First-principles data

compound; space group; method; result
Gd2Pt3InGa4; Cmc21; r²SCAN; "per-atom electron population of the occupied Ga(4p) states 2.1; DOS-weighted average of E − EF over occupied Ga 4p states -3.34 eV"
C11H16NO5P; #4; r²SCAN+rVV10; "per-atom electron population of the occupied C(2p) states 2.8; C 2p-band center vs. VBM (occupied states) -4.57 eV; per-atom electron population of the occupied H(1s) states 0.6; H 1s-band center vs. VBM (occupied states) -5.81 eV; per-atom electron population of the occupied P(3p) states 1.3; P 3p-band center vs. VBM (occupied states) -5.71 eV"
CaMgPd4Sn2; #166; r²SCAN; "per-atom electron population of the occupied Pd(4d) states 9.5; DOS-weighted average of E − EF over occupied Pd 4d states -3.22 eV; per-atom electron population of the occupied Sn(5s) states 1.5; DOS-weighted average of E − EF over occupied Sn 5s states -7.94 eV; per-atom electron population of the occupied Sn(5p) states 3.1; DOS-weighted average of E − EF over occupied Sn 5p states -3.29 eV"
Pd8AgSe2; #8; r²SCAN; "per-atom electron population of the occupied Pd(4d) states 9.3; DOS-weighted average of E − EF over occupied Pd 4d states -2.58 eV; per-atom electron population of the occupied Ag(4d) states 9.9; DOS-weighted average of E − EF over occupied Ag 4d states -4.00 eV; per-atom electron population of the occupied Se(4p) states 4.1; DOS-weighted average of E − EF over occupied Se 4p states -5.76 eV"
Tb2SiO4Se; #57; r²SCAN; "per-atom electron population of the occupied Se(4p) states 4.8; Se 4p-band center vs. VBM (occupied states) -1.75 eV"
Ba3GeO4; #31; r²SCAN; "per-atom electron population of the occupied O(2p) states 5.3; O 2p-band center vs. VBM (occupied states) -1.97 eV"
Al2CrS4; #2; r²SCAN; "per-atom electron population of the occupied Al(3p) states 1.7; per-atom electron population of the occupied Cr(3d) states 4.8; Cr 3d-band center vs. VBM (occupied states) -2.04 eV; per-atom electron population of the occupied S(3p) states 4.7; S 3p-band center vs. VBM (occupied states) -3.98 eV"
Rb4Fe2S5; #2; r²SCAN+rVV10; "per-atom electron population of the occupied Rb(4p) states 6.0; Rb 4p-band center vs. VBM (occupied states) -10.75 eV; per-atom electron population of the occupied Fe(3d) states 6.2; Fe 3d-band center vs. VBM (occupied states) -3.68 eV; per-atom electron population of the occupied S(3p) states 5.1; S 3p-band center vs. VBM (occupied states) -2.06 eV"
GdY2Mg3Ru2Pt; #38; r²SCAN; "per-atom electron population of the occupied Gd(5d) states 2.3; DOS-weighted average of E − EF over occupied Gd 5d states -2.07 eV; per-atom electron population of the occupied Gd(4f) states 7.1; DOS-weighted average of E − EF over occupied Gd 4f states -4.93 eV; per-atom electron population of the occupied Y(4d) states 2.1; DOS-weighted average of E − EF over occupied Y 4d states -2.00 eV"
Mn5B2P; #140; r²SCAN; "per-atom electron population of the occupied Mn(3d) states 5.9; DOS-weighted average of E − EF over occupied Mn 3d states -2.37 eV; per-atom electron population of the occupied B(2p) states 2.7; DOS-weighted average of E − EF over occupied B 2p states -4.57 eV; per-atom electron population of the occupied P(3p) states 3.8; DOS-weighted average of E − EF over occupied P 3p states -5.57 eV"
Y4Ir3; #166; r²SCAN; "per-atom electron population of the occupied Y(4d) states 2.1; DOS-weighted average of E − EF over occupied Y 4d states -2.37 eV; per-atom electron population of the occupied Ir(5d) states 8.1; DOS-weighted average of E − EF over occupied Ir 5d states -2.43 eV"
Ca3LaZn4; #123; r²SCAN; "per-atom electron population of the occupied La(5d) states 2.9; DOS-weighted average of E − EF over occupied La 5d states -1.54 eV; per-atom electron population of the occupied La(4f) states 0.2; DOS-weighted average of E − EF over occupied La 4f states -0.88 eV; per-atom electron population of the occupied Zn(3d) states 10; DOS-weighted average of E − EF over occupied Zn 3d states -7.19 eV"